Calculated properties

Co2Ga2TiO8 [C2/m]
functional: r²SCAN+U
density: 5.28 g/cm³
energy above competing phases: 48 meV/atom

triclinic Cu2Fe3P6TeO24 [P1]
functional: r²SCAN+U
density: 3.71 g/cm³